Compound  Symmetry  Theory  Result  expt.
orthorhombic VNaP2S6  Fdd2  r²SCAN  effective electron mass in the a direction 20 m₀; conduction-band effective mass along c 36 m₀  -
AgZrF5  Immm  r²SCAN  conduction-band effective mass along c 0.64 m₀; effective electron mass in the a direction 0.72 m₀; me* along b 0.74 m₀  -
TiO2  Pnma  r²SCAN  me* along b 1.5 m₀; effective electron mass in the a direction 2.0 m₀; conduction-band effective mass along c 35 m₀  TiO2 (anatase, I41/amd): electron mass = 1 m_e (approximate)
monoclinic TlMnTiTe3 (thallium manganese titanium telluride)  P21/m  r2SCAN+rVV10  effective electron mass in the a direction 0.44 m₀; conduction-band effective mass normal to the (001) plane 11 m₀; me* along b 12 m₀  -
HgI2-type ZnCl2  -  r2SCAN+rVV10  in-plane electron effective mass m*ab 0.37 m₀; conduction-band effective mass along c 0.43 m₀  -
tetragonal Rb2TlIrO4 (rubidium thallium iridium oxide)  I-4m2  r²SCAN  in-plane electron effective mass m*ab 1.4 m₀; conduction-band effective mass along c 4.6 m₀  -
Na2Sc2ThTe6  C2/m  r2SCAN+rVV10  electron effective mass me* at 8° from a 0.50 m₀; me* along b 0.70 m₀; effective electron mass at 8° to the ab-plane normal 1.0 m₀  -
monoclinic Sr7Ir4O15 (strontium iridium oxide)  P21  r²SCAN  conduction-band effective mass along c 0.93 m₀; me* along b 1.8 m₀; electron effective mass perpendicular to the bc plane 9.6 m₀  -
Y3CuSiS7  P63  r²SCAN  in-plane electron effective mass m*ab 0.98 m₀; conduction-band effective mass along c 0.73 m₀  -
monoclinic Cs4ZnH6 (cesium zinc hydride)  Cm  r2SCAN+rVV10  me* along b 1.2 m₀; effective electron mass at 19° to the ab-plane normal 1.2 m₀; electron effective mass me* at 19° from a 1.4 m₀  -
Rb2PbZrSe4  P2/m  r2SCAN+rVV10  me* along b 0.29 m₀; electron mass 2° off the [101] direction 1.4 m₀; electron mass 7° off the [10−1] direction 14 m₀  -
orthorhombic C4H5N3O5  Cmc21  r2SCAN+rVV10  conduction-band effective mass along c 2.1 m₀; effective electron mass in the a direction 3.5 m₀; me* along b 41 m₀  -
orthorhombic NdPmAl2O6 (neodymium promethium aluminum oxide)  Imm2  r²SCAN  effective electron mass in the a direction 0.45 m₀; me* along b 0.64 m₀; conduction-band effective mass along c 0.72 m₀  -
monoclinic Tl3BiNp2S6 (thallium bismuth neptunium sulfide)  C2/m  r2SCAN+rVV10  [10−1]-direction electron mass 0.18 m₀; electron mass 5° off the [101] direction 0.55 m₀; me* along b 0.69 m₀  -
tetragonal Cs4Cd3F10 (cesium cadmium fluoride)  I4/mmm  r²SCAN  in-plane electron effective mass m*ab 0.46 m₀; conduction-band effective mass along c 0.77 m₀  -
Ga3AlSe4  P63mc  r2SCAN+rVV10  in-plane electron effective mass m*ab 0.43 m₀; conduction-band effective mass along c 0.70 m₀  -